Computed values

Compound & Space group & Functional & Result \\
\hline
Nb$_{3}$TiB$_{4}$ & Cm, monoclinic & r2SCAN+SOC & volume of the unit cell (16 atoms) 179.3 Å³ \\
Ca$_{7}$Sb$_{3}$ON & Cmmm, orthorhombic & r2SCAN+rVV10 & volume of the unit cell (Z = 4) 1162 Å³; volume per atom 24.20 Å³ \\
Ba3V2O8 & R-3m & r2SCAN+D3(BJ)-ATM+SOC & volume of the unit cell (hexagonal axes, 39 atoms) 613.5 Å³ \\
NbTi$_{3}$ & I4/mmm, tetragonal & PET-OMAD-S (machine-learned potential) & volume of the unit cell 134.0 Å³; number of atoms in the cell 8 \\
MoRuNi2 & I4/mmm & LAK & volume of the unit cell 104.2 Å³; number of atoms in the cell 8 \\
MoRuNb & P3m1, trigonal & r²SCAN & volume of the unit cell 47.02 Å³; number of formula units Z 1 \\
ScBiO$_{3}$ & I4/mcm, tetragonal & r²SCAN & volume of the unit cell 259.8 Å³; number of atoms in the cell 20 \\
TaNi3 & P21/m & GGA-PBEsol & volume of the unit cell 190.2 Å³; number of formula units Z 4 \\
CeCs$_{4}$F$_{7}$ & C2/m, monoclinic & r2SCAN+U & volume of the unit cell 648.2 Å³; number of formula units Z 2; volume per atom 27.01 Å³ \\
AuKSe$_{2}$ & P4/mbm, tetragonal & r2SCAN+rVV10 & volume of the unit cell (Z = 2) 215.0 Å³ \\
BiSbSeTe$_{2}$ & P2/m, monoclinic & HSE06+D3(BJ) & volume of the unit cell (Z = 2) 296.3 Å³; volume per atom 29.63 Å³ \\
NiK$_{5}$P$_{2}$ & P6$_{3}$/mmc, hexagonal & GGA-PBE & volume of the unit cell 508.5 Å³; number of atoms in the cell 16 \\
orthorhombic NbKO$_{3}$ & - & PET-MAD-S 1.6 (machine-learned potential) & volume of the unit cell (10 atoms) 131.1 Å³; volume per atom 13.11 Å³ \\
SnSi & Imm2 & r2SCAN+rVV10 & volume of the unit cell 226.8 Å³; number of formula units Z 4 \\
TiSnO$_{3}$ & Imma, orthorhombic & MACE-MPA-0 (machine-learned potential) & volume of the unit cell 247.9 Å³; number of formula units Z 4; volume per atom 12.39 Å³ \\
GaAlP2 & P3m1 & GFN1-xTB (tight binding) & volume of the unit cell 263.3 Å³; number of formula units Z 3 \\
ThSiTe & I4/mmm, tetragonal & rev-vdW-DF2 & volume of the unit cell 317.0 Å³; number of atoms in the cell 12 \\
Al4As3P & P-43m & GFN1-xTB (tight binding) & volume of the unit cell (8 atoms) 172.3 Å³; volume per atom 21.53 Å³ \\
Sr2LuRuO6 & P21/c & GGA-PBE & volume of the unit cell (20 atoms) 272.8 Å³ \\
Sn$_{5}$Si$_{2}$C & P3m1, trigonal & r²SCAN & volume of the unit cell 209.6 Å³; number of formula units Z 1 \\
Hf2ZrC3 & Immm & GGA-PBEsol & volume of the unit cell (12 atoms) 148.6 Å³ \\
SiGe7 & Pmm2 & GGA-PBE & volume of the unit cell 187.9 Å³; number of formula units Z 1 \\
HgMgSe$_{2}$ & R3m, rhombohedral & r²SCAN & volume of the unit cell (hexagonal axes) 334.4 Å³; number of formula units Z 3; volume per atom 27.87 Å³ \\
Si$_{3}$C$_{4}$P & P$\bar{4}$3m, cubic & GGA-PBEsol & volume of the unit cell 80.40 Å³; number of formula units Z 1 \\